Compound & Symmetry & System & Theory & Result \\
\hline
LiMgSc₈Cd₂Zn₄ & P2/m & - & r2SCAN & volumetric mass density 4.514 g/cm3; average nearest-neighbor distance ⟨dNN⟩ 2.913 Å; unit-cell parameter a 8.405 Å; lattice constant b 4.832 Å; cell parameter along the c axis 8.443 Å; lattice angle β of the conventional cell 109.8 degrees \\
Pt₂NiSi₃ & R3m & -1% biaxial strain in the (11-20) plane & SOGGA & computed band gap 0.00 eV \\